Simulation summary

Compound; Symmetry; Method; Remark; Result
orthorhombic RuReCl6; No. 58; r2SCAN+rVV10; -; total magnetic moment per formula unit 0.00 μB
monoclinic K2(CO2)(C2O4); No. 15; DFT-HSE06; -; total spin moment per formula unit 0.00 μB
YInSe3; Pnma; r2SCAN+rVV10; -; total magnetic moment 0.00 μB per formula unit
B20 MnSi; -; rVV10; -; net moment 1.0 μB/formula unit
trigonal Sc2Mg6N; No. 162; DFT-r2SCAN; -; net moment 0.00 μB/formula unit
rhombohedral Mn4RhS8; No. 160; DFT-r2SCAN; -; total magnetic moment per formula unit 5.00 μB
ZnIrSbS2; Pca21; r2SCAN+rVV10; -; magnetic moment per formula unit 0.00 μB
Sr2RuGaO6; Fm-3m; WC; not the ground state; magnetic moment 2.85 μB per formula unit
orthorhombic TiVO4; No. 51; DFT-PBEsol; -; magnetic moment per formula unit 0.97 μB
tetragonal Cu4WSe5; No. 139; r2SCAN+rVV10; -; total spin moment 0.00 μB per formula unit
monoclinic FeCrO2(OH)2; No. 14; r2SCAN+rVV10; -; total spin moment per formula unit 0.00 μB
hexagonal Nd3Lu3CrSbTe; No. 174; DFT-PBEsol; 4f moments left out; magnetic moment 0.00 μB per formula unit
orthorhombic KBaCuMn2S4; No. 67; DFT-r2SCAN; -; net magnetic moment per formula unit 0.00 μB
half-Heusler ScRhTe; -; DFT-r2SCAN; -; magnetic moment 0.00 μB per formula unit
rhombohedral VCr2AlO6; No. 146; HSEsol; not the ground state; net magnetic moment 8.0 μB per formula unit
monoclinic NbOBr2; No. 5; rev-vdW-DF2; -; total spin moment 0.00 μB/formula unit
trigonal Si7C9; No. 156; r2SCAN+rVV10; -; net magnetic moment 0.00 μB/formula unit
monoclinic Ni3Au; No. 12; DFT-PBEsol; another spin order may be lower; total magnetic moment 1.61 μB per formula unit
trigonal Ti4MoCAs4; No. 156; revPBE; another spin order may be lower; net magnetic moment per formula unit 0.94 μB
cubic Nb6SiSb; No. 210; DFT-r2SCAN; -; magnetic moment 0.00 μB/formula unit
tetragonal Sr2AlPaO6; No. 87; DFT-r2SCAN; -; total spin moment 0.00 μB/formula unit
KFeS2; C2/c; DFT-PBEsol; -; total spin moment 0.00 μB/formula unit
trigonal WReS3Te; No. 156; r2SCAN+rVV10; another spin order may be lower; magnetic moment per formula unit 0.69 μB
monoclinic SnGe2O6; No. 15; DFT-HSE06; -; net magnetic moment 0.00 μB per formula unit
Th3N2S2F2; I-4m2; vdW-DF3-opt2; -; net moment 0.00 μB/formula unit
RbSrAlF6; F-43m; DFT-r2SCAN; -; magnetic moment per formula unit 0.00 μB
CuMnS2; Cm; DFT-r2SCAN; -; net magnetic moment 4.0 μB per formula unit
orthorhombic La4IrSe3; No. 65; r2SCAN+rVV10; -; magnetic moment 0.00 μB/formula unit
tetragonal Ca2Yb2Sb2O; No. 139; r2SCAN+rVV10; -; net magnetic moment per formula unit 0.00 μB
tetragonal Hf4FeIr3; No. 139; DFT-PBEsol; -; magnetic moment 1.18 μB/formula unit
LiCr(CN2)2; C2/c; r2SCAN+rVV10; -; magnetic moment 0.00 μB/formula unit
Sc5Zr10HgB28Bi; P3m1; DFT-r2SCAN; -; net magnetic moment 0.00 μB/formula unit